Computed values

Ti2VIn (P4/mmm)
functional: GGA-PBEsol
net magnetic moment: 0.00 μB/formula unit

Cs16TlAg8Bi7Br48 (Fm-3m)
functional: HSEsol
net magnetic moment: 0.00 μB/formula unit

Th4Ge3 (R-3m)
functional: r2SCAN meta-GGA
remark: the magnetic order is undecided
net magnetic moment: 0.00 μB/formula unit

BaTh3Ir2Pt2 (Pmmn)
functional: r2SCAN+rVV10
net magnetic moment: 0.00 μB/formula unit

FeSn2Sb (I41/acd)
functional: r2SCAN meta-GGA
net magnetic moment: 0.00 μB/formula unit

Co2(OH)F3 (P-3m1)
functional: r2SCAN+rVV10
net magnetic moment: 0.00 μB/formula unit

V2NiAs3 (C2/m)
functional: r2SCAN meta-GGA
net magnetic moment: 0.00 μB/formula unit

Zr4SnN2S (P-6m2)
functional: r2SCAN meta-GGA
net magnetic moment: 0.00 μB/formula unit

HfSiTe (hafnium silicon telluride) (P4/nmm)
functional: r2SCAN+rVV10
net magnetic moment: 0.00 μB/formula unit

Li3Zn2PN4 (I-42m)
functional: r2SCAN meta-GGA
net magnetic moment: 0.00 μB/formula unit

SrNbO2N (strontium niobium oxynitride) (Ima2)
functional: HSE06 hybrid DFT
net magnetic moment: 0.00 μB/formula unit

2H-vanadium(IV) sulfide
functional: DFT-LDA
remark: other calculations of this phase find no net moment
net magnetic moment: 0.57 μB/formula unit

Na2UTeO7 (Ama2)
functional: r2SCAN meta-GGA
net magnetic moment: 0.00 μB/formula unit

Sr2BiMnSe5 (Cmc21)
functional: r2SCAN+rVV10
net magnetic moment: 4.00 μB/formula unit

Mo2Ir3B5 (Imm2)
functional: r2SCAN meta-GGA
net magnetic moment: 0.00 μB/formula unit

MoGe3P5 (P-1)
functional: r2SCAN meta-GGA
net magnetic moment: 0.00 μB/formula unit